| Crystal | Space group | Theory | Result |
|---|---|---|---|
| HgZnPO4 | P-1 | r2SCAN | volume of the unit cell 227.2 Å³; number of atoms in the cell 14 |
| Rh2ScY4Mg | R-3m, no. 166 | SevenNet-l3i5 (machine-learned potential) | volume of the conventional unit cell (hexagonal axes) 562.7 Å³; number of formula units Z 3 |
| In2SbBi | I-42d, no. 122 | r2SCAN | unit cell volume (16 atoms) 589.8 Å³ |
| PdK2C2 | P-3m1, no. 164 | r2SCAN | volume of the conventional unit cell 119.1 Å³; number of atoms in the cell 5 |